{"formula": "Ti4C2As", "sg": "Cmcm", "xc": "r²SCAN", "volume per atom [A^3/atom]": 12.8}
{"formula": "CaRuO4", "sg": "I41/amd", "case": "-2% biaxial strain in the (001) plane", "xc": "GGA-PBEsol", "volume per atom [A^3/atom]": 14.2}
{"formula": "RbKHg2F6", "sg": "Pmc21", "xc": "r2SCAN+rVV10", "volume per atom [A^3/atom]": 17.4}
{"formula": "BaAgAl3", "sg": "I4mm", "xc": "r²SCAN", "volume per atom [A^3/atom]": 23.5}